{"compound": "CaAgZn", "space_group": "Ima2", "method": "DFT (r2SCAN)", "E_hull [meV per atom]": 3, "E_coh per atom [eV per atom]": 2.44, "total DOS at the Fermi energy [per eV per atom]": 0.53, "unenhanced Sommerfeld coefficient γ [mJ/(mol K²)]": 3.75, "density [g/cm³]": 5.43}
{"compound": "Mg3TiRh4", "space_group": "P4/mmm", "system": "+1.2% uniaxial strain along [001]", "method": "PBEsol+DMFT", "Sommerfeld coefficient γ [mJ/(mol K²)]": 7.800}
{"compound": "AlY₃", "space_group": "P6₃/mmc", "method": "DFT (r2SCAN)", "E_hull [meV per atom]": 43, "E_coh per atom [eV per atom]": 4.20, "total DOS at the Fermi energy [per eV per atom]": 0.92, "unenhanced Sommerfeld coefficient γ [mJ/(mol K²)]": 8.68, "density [g/cm³]": 4.42}
{"compound": "RuTa", "space_group": "P4/mmm", "system": "+0.5% biaxial strain in the (100) plane", "method": "PBEsol+DMFT", "Sommerfeld coefficient γ [mJ/(mol K²)]": 5.024}
{"compound": "AlPdTe₄", "space_group": "C2/m", "system": "-0.8% biaxial strain in the (001) plane", "method": "PBEsol+DMFT", "Sommerfeld coefficient γ [mJ/(mol K²)]": 5.754}
{"compound": "VTaSnS₆", "space_group": "P312", "method": "PBEsol+DMFT", "Sommerfeld coefficient γ [mJ/(mol K²)]": 22.437}
{"compound": "AlAuLa", "space_group": "Pnma", "method": "DFT (r2SCAN)", "E_hull [meV per atom]": 23, "E_coh per atom [eV per atom]": 4.44, "total DOS at the Fermi energy [per eV per atom]": 0.81, "unenhanced Sommerfeld coefficient γ [mJ/(mol K²)]": 5.76, "density [g/cm³]": 8.67, "ΔH_f (incl. SOC) [eV per atom]": -0.829}
{"compound": "Ga₃Ca₅", "space_group": "I4/mcm", "method": "ab initio molecular dynamics (r²SCAN, at a learned potential's melting point)", "ΔH_fus (AIMD) [kJ/mol]": 86.4, "relative volume change upon fusion [%]": 4.0, "V_solid at the calculated melting point T_m (ab initio MD) [A^3/atom]": 30.94, "AIMD liquid density at the calculated melting point [g/cm³]": 2.64, "average atomic diffusion coefficient in the melt at the calculated melting point (AIMD) [10⁻⁵ cm²/s]": 0.8, "AIMD density of states at the Fermi level of the liquid at the calculated melting point [per eV and atom]": 0.62}
{"compound": "SnCuFe", "space_group": "Cmcm", "method": "PBEsol+DMFT", "Sommerfeld coefficient γ [mJ/(mol K²)]": 44.10}
{"compound": "Au5Sn with Fe on 4 of 20 Au sites and In on 2 of 4 Sn sites", "method": "DFT (r2SCAN)", "remark": "it fails the test of stability", "volumetric change from elements to compound [%]": -3.30, "formation energy relative to the pure elements [eV/atom]": 0.0104, "energy relative to competing phases [eV/atom]": 0.0902}
{"compound": "Ag₂W₂NbAl₃", "space_group": "Pmm2", "system": "at 3 GPa", "method": "PBEsol+DMFT", "Sommerfeld coefficient γ [mJ/(mol K²)]": 7.920}
{"compound": "Ga₄Ti₂Ca", "space_group": "I4/mmm", "method": "PBEsol+DMFT", "Sommerfeld coefficient γ [mJ/(mol K²)]": 20.160}
{"compound": "NiCoTb₃", "space_group": "C2/m", "method": "PBEsol+DMFT at 600 K with a fixed double counting", "remark": "4f levels left out", "proportion of states on the magnetic ions at the poorer edge of the DMFT band gap, defined as 0 if the gap is absent or set by a broad band [%]": 0.00, "electronic heat capacity coefficient by DMFT [mJ/(mol K²)]": 12.05}
{"compound": "Cu₃Rh₂", "space_group": "I4/mmm", "system": "at 16 GPa", "method": "PBEsol+DMFT", "Sommerfeld coefficient γ [mJ/(mol K²)]": 25.390}
{"compound": "PdCo₂", "space_group": "Fd-3m", "method": "DFT (r2SCAN)", "E_hull [meV per atom]": 32, "E_coh per atom [eV per atom]": 4.50, "total DOS at the Fermi energy [per eV per atom]": 0.69, "unenhanced Sommerfeld coefficient γ [mJ/(mol K²)]": 4.92, "density [g/cm³]": 10}
{"compound": "NiLaO₂", "space_group": "P4/mmm", "system": "-1.6% biaxial strain in the (001) plane", "method": "PBEsol+DMFT", "Sommerfeld coefficient γ [mJ/(mol K²)]": 19.188}